When InPS3Se [P1, no. 1] (uniaxial [001] strain of -1.5%) is calculated with DFT (PBEsol), the εs is 10.2. When Mg4ClF7 [Pm, no. 6] is calculated with r2SCAN meta-GGA, the εs is 4.2.